SrSbO2I (Cmcm) by hybrid DFT (HSE06) -> calculated band gap 3.57 eV